{"formula": "Cu3(AsO4)2", "sg": "P-1", "xc": "r²SCAN", "unit cell volume [Å³]": 154.4, "number of formula units Z": 1, "volume per atom [Å³]": 11.88}
{"formula": "monoclinic bismuth orthoniobate", "sg": "Cc, monoclinic", "xc": "r2SCANh", "volume of the conventional unit cell (24 atoms) [Å³]": 331.7}
{"formula": "trigonal Bi2Mg2Sr", "sg": "P-3m1, trigonal", "xc": "PBEsol", "volume of the conventional unit cell (5 atoms) [Å³]": 156.9}
{"formula": "W2V2Ge3Si5", "sg": "P4mm", "xc": "PBEsol", "volume of the unit cell [Å³]": 162.5, "number of formula units Z": 1}